At the r2SCAN+U level, Cu2InCrO4 (P-3m1, #164) shows an avg. Bader vol. (Cu) of 15.7 Å^3, an avg. Bader vol. (In) of 10.9 Å^3, an avg. Bader vol. (Cr) of 8.4 Å^3 and an avg. Bader vol. (O) of 11.9 Å^3.

At the r2SCAN level, Cs2RbMg3H9 (R-3m, #166) shows a calculated smallest valence-to-conduction band gap at the same k-point of 4.035 eV.

At the PET-OMat-S (machine-learned potential) level, La3Y3InGa2Ge3 (C2, #5) (+3% biaxial strain parallel to (001)) shows a mean atomic volume of 27.5 Å³/atom.

At the PBEsol level, WPd4 (I4/m, #87) shows a single-crystal elastic constant C33 of 334.2 GPa, a single-crystal elastic constant C44 of 133.5 GPa, a ν_H of 0.327, an aggregate compressional wave velocity V_P of 5.179 km s⁻¹, a polycrystalline transverse sound velocity of 2.629 km s⁻¹ and a Debye temperature (elastic) of 359.5 K.

At the r2SCAN level, MgCdZn2O4 (R3m, #160) (+2% biaxial strain parallel to (11-20)) shows a mean atomic volume of 13.2 Å³/atom.

According to r2SCAN, Ta5Ni4As4 (I4/m) has a bulk modulus K of 212 GPa.

According to r2SCAN+rVV10, the (110) Ti2NbC2N surface (I4mm, #107) (13.0 Å thin film) has an E_surf of 1.83 J m-2.

At the r2SCAN level, La2Rh (Pnma) shows an imaginary dielectric function ε_2 (interband only) at 0.5 eV of 63, an imaginary dielectric function ε_2 (interband only) at 0.75 eV of 39, an imaginary dielectric function ε_2 (interband only) at 1 eV of 32, an imaginary dielectric function ε_2 (interband only) at 1.25 eV of 25, an imaginary dielectric function ε_2 (interband only) at 1.5 eV of 21 and an imaginary dielectric function ε_2 (interband only) at 2 eV of 20.